Simulation summary

formula  space group  system  theory  remark  net spin moment of the cell [μB]  largest spin moment on one atom [μB]
cubic Hg3S2F2  I2_13  O_{F} center, 6.25% O-doped  B1WC  -  1  0.547
triclinic Ga8TeSe5S2  P1  P_{S} center (site 1 of 2), substituted fraction x = 1/4  LAK  doubtful: the moment doesn't fit the electron count, so bands are partly filled on this k-mesh  0.556  0.073
hexagonal AlVLa3S7  P6_3  neutral v_{S} center (site 1 of 3), 24-atom host supercell  r²SCAN  not the ground state  6  2.441
ferroelectric alpha-K2ZnBr4  P21  neutral Br vacancy (site 4 of 4), 28-atom cell  WC  -  1  0.624